| crystal | space group | functional | result |
|---|---|---|---|
| Ba2CuNi3P8 | P-4m2 | PET-MAD-S 1.6 (machine-learned potential) | conventional cell volume (14 atoms) 249.7 Å³ |
| Al₃InSb₄ | P-43m | r2SCAN+rVV10 | volume of the unit cell 243.5 Å³; number of formula units Z 1 |